Computed values

Au2 C1 Hf4 N1 [P-3m1, #164]
functional: r²SCAN
field gradient Vzz (C): 0.08 ×10²¹ V/m²
field gradient's asymmetry (C): 0.00
field gradient Vzz (N): -0.74 ×10²¹ V/m²
field gradient's asymmetry (N): 0.00
quadrupole coupling size (N): 0.367 MHz
highest NQR line (N): 0.276 MHz

stillwellite-type PrGeBO5 [P31, #144], absolute temperature 300 K
functional: r²SCAN
median free path (heat carriers): 29 nm
median speed (heat carriers): 3.2 km/s
median lifetime (heat carriers): 8.9 ps

Cd6MnO8 [Fm-3m]
functional: HSE
computed least direct gap: 1.70 eV

Ge4 Ni4 Pr3 [Immm, #71]
functional: r²SCAN
volume: 19 Å³/atom

LiSb3O4F2 [Amm2]
functional: r2SCAN+D4
volume: 15 Å³/atom

Co1 Hf2 V3 [R-3m, #166], uniaxial strain ∥ [11-20]: +1%
functional: GGA-PBEsol
lowest optical phonon at the zone centre (negative if imaginary): 106.8 cm⁻¹

Mg2NbN3 [C2/c]
functional: r²SCAN
volume: 12 Å³/atom

Ga2 Se2 Te2 Zn1 [C2, #5]
functional: rSCAN
mean electron mass: 0.22 m_e

SrBePF [P4/nmm]
functional: r²SCAN
gap slope with pressure: -11.5 meV/GPa
computed gap slope with log volume: 0.84 eV
computed least direct gap slope with log volume: 0.84 eV
hydrostatic bulk modulus: 73.3 GPa

Ge1 Nb1 O6 Sc1 [P42nm, #102]
functional: r²SCAN
highest phonon frequency: 829 cm-1
mean phonon frequency: 392 cm-1
Debye temperature of the mean phonon frequency: 753 K
widest phonon gap: 0 cm-1
zero point energy: 73.0 meV/atom
isochoric specific heat at 298 K: 0.538 J/(g K)

BiInS2 [C2/c]
functional: r2SCAN+rVV10
permittivity at 633 nm (ε1): 5.7
permittivity at 633 nm (ε2): 3.3

Al3 Pd1 Zr2 [P63/mmc, #194], (10-10) facet, film thickness 13.9 Å
functional: HSEsol+SOC
work function: 3.8 eV